DFT results

r2SCAN+rVV10 run on tetragonal NbPd3(001) on a tetragonal Cu2ZnGeSe4(001) substrate (remark: this method failed a lab check: work of separation) finished: work of separation = 2.37 J/m²
DFT (LDA) run on PtSe2 [Pa-3] finished: density of states within about 0.4 eV of the Fermi level = 0.593 states/eV per atom
DFT (r2SCAN) run on Sr6ScRu2O12 [C2/m] finished: site moments (Ru) = 1.31 μB
DFT (r2SCAN) run on Ba2GdPaO6 [C2/m] finished: formation energy = -3.60 eV per atom